DFT results

Task: estimate the DFT (PBE) result for CeMg2Si2-type Pd₂BaAs₂.
Answer: unit cell volume (Z = 1) 112.4 Å³

Q: What does DFT (r2SCAN) give for AgHg2AlS4 (space group Ama2)?
A: The unit-cell volume (Z = 4) is 760.4 Å³.

Q: What does DFT (r2SCAN) give for radium protactinium fluoride (Ra₂PaF₁₁) (space group Ibam, no. 72)?
A: The unit cell volume is 1130 Å³, the number of atoms in the cell is 56 and the volume per atom is 20.17 Å³.

Q: What does MACE-MPA-0 (machine-learned potential) give for indium telluride (InTe₂) (space group P-3m1, no. 164)?
A: The cell volume V is 92.36 Å³ and the number of formula units Z is 1.